Simulation summary

Q: What does HSE06 give for Ga3LaSc2 (space group P4/mmm) (+1.6% biaxial (001) strain at constant perpendicular cell length)?
A: The DOS within ~0.2 eV of E_F is 0.382 states/eV per atom, the elastic strain energy is 5.407 meV per atom and the avg. in-plane stress (+ = tension) is 2.390 GPa.

Task: estimate the r2SCAN result for GePdPt (space group P63mc).
Answer: DOS within ~0.2 eV of E_F 0.316 states/eV per atom